orthorhombic CuY2KS4 in Cmcm, no. 63, (0 0 1) facet, outermost layer KCuS, subsurface S, from the bulk band edges by r²SCAN => E_vac − E_CBM 3.2 eV